{"compound": "rhombohedral Mg4PdAg2", "space_group": "No. 166", "method": "GGA-PBEsol", "cell volume (hexagonal axes) [Å³]": 395.1, "number of formula units Z": 3}
{"compound": "orthorhombic Ti3Co2Si3", "space_group": "No. 63", "method": "r²SCAN", "cell volume (32 atoms) [Å³]": 429.3}
{"compound": "orthorhombic Rb2SnBr3I3", "space_group": "No. 42", "method": "GGA-PBE", "cell volume (36 atoms) [Å³]": 1515}
{"compound": "rhombohedral SnSi3O8", "space_group": "No. 160", "method": "GGA-PBEsol", "cell volume (hexagonal axes, 36 atoms) [Å³]": 702.0, "volume per atom [Å³]": 19.50}